DFT results

YHfSi (P4/nmm, #129) by r2SCAN => density of states at the Fermi level 0.59 per eV per atom
La₃ZnIn₂ (P3̄m1, #164), (101̄0) face, 9.4 Å thin film by r²SCAN+SOC => average DOS within approximately ±0.2 eV of the Fermi level 0.812 states/eV per atom